Calculated properties

According to PBE, GaMo₄Te₈ in F4̄3m has a magnetic moment of 0.92 μB per formula unit.